Computed values

- ordered LaAs$_{0.8}$Sb$_{0.2}$ [I4/mmm, No. 139], +0.75% equibiaxial strain in (001): SCAN N(E) within ~0.2 eV of E$_{F}$ 0.054 states/eV per atom
- Ca$_{2}$TaN$_{3}$ [Cmc2$_{1}$, No. 36], evaluated at temperature T = 300 K: r2SCAN median free path of the heat carriers 92 nm, median group velocity v$_{g}$ of the heat carriers 3.3 km/s, median relaxation time of heat-carrying phonons 26 ps
- tetragonal Sr$_{4}$As$_{2}$O(001)/cubic RbBr(100): r2SCAN+rVV10 with HSE06 band edges valence band offset of Sr$_{4}$As$_{2}$O with respect to RbBr 3.38 eV, conduction band offset of Sr$_{4}$As$_{2}$O with respect to RbBr -0.236 eV
- YPd$_{4}$As$_{2}$ [P4$_{2}$/mnm, No. 136]: r2SCAN stiffness matrix element C$_{11}$ 179 GPa, stiffness matrix element C$_{12}$ 132 GPa, stiffness matrix element C$_{13}$ 119 GPa, stiffness matrix element C$_{33}$ 195 GPa, stiffness matrix element C$_{44}$ 44.6 GPa, stiffness matrix element C$_{66}$ 44.5 GPa
- P$_{4}$Se$_{3}$ [R-3m, No. 166]: r2SCAN+D3(BJ) volume per atom 20 Å³/atom
- Ti4PbSiN2 [P2/m]: r2SCAN (remark: doubtful: the cells may differ in a second way, such as a distortion that only some of them made, so their differences needn't come from the stated change) average distance between Pb and its 12 nearest neighbours 3.008 angstrom, average distance between Si and its 12 nearest neighbours 2.980 angstrom
- Zr$_{2}$Zn$_{16}$In [R3m, No. 160]: r2SCAN abs. cross section per particle volume (small sphere in water, 400–700 nm) 7.7 μm²/μm³, abs. cross section per particle volume (small sphere in water, 700–1350 nm) 4.0 μm²/μm³
- La$_{2}$Te [Cmcm, No. 63]: r2SCAN+rVV10 d$_{NN}$(La–Te) 3.23 angstrom, minimum La–La interatomic distance 3.24 angstrom
- Ta$_{2}$Nb$_{3}$Ru$_{2}$ [C2/m, No. 12]: r2SCAN computed electronic band gap 0.0 eV
- Cs$_{2}$AgFeBr$_{6}$ [Fm-3m, No. 225]: r2SCAN+U+rVV10 maximum integrated spin magnetization within an atomic sphere 3.94 μB
- W$_{2}$O$_{2}$(PO$_{4}$)(P$_{2}$O$_{7}$) [P-1, No. 2]: r2SCAN+U G 30.1 GPa, E 70.7 GPa, lateral contraction ratio ν 0.17, theoretical density 4.28 g/cm³, bulk modulus under hydrostatic loading 22.7 GPa, Ranganathan–Ostoja-Starzewski anisotropy index 3.9
- monoclinic NaRuF5 [C2/c, No. 15]: r2SCAN energy separation to the next valence band of the same spin 0.68 eV
- glassy Zn-Mg-Ge-O (cation ratio Zn:Mg:Ge = 74:15:11): r2SCAN (remark: a learned potential made the glass) static k value 10.8
- Li$_{2}$ScGaTe$_{4}$ [I-4, No. 82]: DD-PBE0 computed smallest valence-to-conduction band gap at the same k-point 2.628 eV
- Ba3BiSc2O9 [P-3m1]: r2SCAN magnitude of e²qQ/h at the Sc site 0.414 MHz, highest Sc NQR frequency 0.089 MHz
- Ca$_{6}$Sn$_{2}$NH [Fm-3m, No. 225]: r2SCAN shifted to the HSE06 gap α at 589 nm (direct transitions only) 30 per μm, ideal PCE at 0.5 μm absorber thickness (direct transitions only) 31.3 %
- P21212 Pd7Se4(110) on P63mc ZnO(10-10): r2SCAN+rVV10 d$_{min}$ (film–substrate) 2.15 angstrom
- PdCrO$_{4}$ [Cmmm, No. 65]: r2SCAN compression modulus 249 GPa
- Sn$_{2}$P$_{2}$Se$_{6}$ [Pc, No. 7]: r2SCAN+rVV10 and r2SCAN (remark: signs depend on the cell's orientation) e$_{31}$ component of the piezoelectric stress tensor 0.44 C/m2, e$_{32}$ component of the piezoelectric stress tensor 0.57 C/m2, e$_{33}$ component of the piezoelectric stress tensor 1.27 C/m2, e$_{35}$ component of the piezoelectric stress tensor 0.03 C/m2
- Li$_{2}$MnBr$_{2}$Cl$_{2}$ [Cmmm, No. 65], 1/1 superlattice: PBEsol volume per atom 21 Å³/atom
- LaCuO3 [R-3c], +1% biaxial strain in the (0001) plane: r2SCAN strain perpendicular to the (0001) plane -0.832 %
- Ag$_{3}$GeF$_{9}$ [C2/c, No. 15]: r2SCAN bulk modulus divided by modulus of rigidity 2.26, longitudinal acoustic velocity 3.41 km/s, shear sound velocity 1.80 km/s, Debye sound velocity v$_{D}$ 2.01 km/s, Debye temperature (Θ$_{D}$) 244 K, minimum phonon thermal conductivity 0.65 W/m·K
- CaSc$_{2}$S$_{3}$ [P-3m1, No. 164]: r2SCAN stiffness matrix element C$_{11}$ 154 GPa, stiffness matrix element C$_{12}$ 53.5 GPa, stiffness matrix element C$_{13}$ 56.6 GPa, stiffness matrix element C$_{33}$ 153 GPa, stiffness matrix element C$_{44}$ 71.2 GPa, stiffness matrix element C$_{14}$ 25.3 GPa
- FrK$_{3}$Te$_{2}$ [Pmc2$_{1}$, No. 26]: r2SCAN+rVV10 E$_{hull}$ 12 meV atom⁻¹, theoretical density 3.82 g/cm³, ΔH$_{f}$ (incl. SOC) -1.204 eV/atom
- Mn3Pd4 [C2/m]: PBEsol (remark: not the ground state) lowest optical phonon frequency at Γ (imaginary shown as negative) 102.6 cm^-1
- C$_{6}$H$_{9}$N$_{15}$O$_{4}$ [P-1, No. 2]: r2SCAN+rVV10 E$_{hull}$ 409 meV atom⁻¹, cohesion energy 4.46 eV/atom, theoretical density 1.89 g/cm³
- HT-LiCoO2: r2SCAN+U root-mean-square displacement of lithium along the c axis at 298 K 0.099 angstrom, u$_{rms}$,⊥c(Li, 298 K) 0.111 angstrom, root-mean-square displacement of cobalt along the c axis at 298 K 0.055 angstrom, u$_{rms}$,⊥c(Co, 298 K) 0.045 angstrom, root-mean-square displacement of oxygen along the c axis at 298 K 0.065 angstrom, u$_{rms}$,⊥c(O, 298 K) 0.060 angstrom
- Ba$_{2}$CuF$_{6}$(001) surface [Cmce, No. 64], terminated by half a plane of F over F, from the bulk band edges: HSE06 surface electron affinity χ 3.2 eV
- Y4Pt3Sn [Pmm2]: r2SCAN abs. cross section per particle volume (small sphere in water, 400–700 nm) 19 μm²/μm³, abs. cross section per particle volume (small sphere in water, 700–1350 nm) 6.1 μm²/μm³
- HfSnSe$_{4}$ [P4$_{1}$22, No. 91], temperature: 300: Boltzmann equation in PET-MAD, on a structure that the potential relaxed and DFT didn't ratio of coherences' conductivity κ$_{C}$ to total lattice thermal conductivity at 300 K (Boltzmann equation, machine-learned force field) 8.00 %, fractional four-phonon scattering rate Γ$_{4}$/Γ$_{tot}$ of heat-carrying phonons at 300 K from the Boltzmann transport equation (BTE) using an ML interatomic potential 6.0 %, MLIP-BTE mean free path Λ$_{50}$ at 50% thermal conductivity accumulation at 300 K 95.1 nm, aa component of the lattice thermal conductivity tensor at 300 K (phonon Boltzmann equation, ML interatomic potential) 2.06 W/m·K, κ$_{ph}$,b (300 K, MLIP + BTE) 2.06 W/m·K, c-axis κ$_{lat}$ at 300 K from Boltzmann transport with a machine-learned force field 2.77 W/m·K
- SrP$_{2}$ [P2$_{1}$/m, No. 11]: RPA@r2SCAN (remark: doubtful: it includes the strain energy of another functional's geometry) E$_{form}$ -0.8 eV/atom
- ordered Mg$_{0.75}$Hg$_{0.25}$Te [P-43m, No. 215], As at the Te position: the study of a defect (r2SCAN+rVV10, against HSE06's band edges, with one trapped carrier's self-interaction removed) defect formation energy for a midgap Fermi level, minimized over the allowed atomic chemical potentials 1.07 eV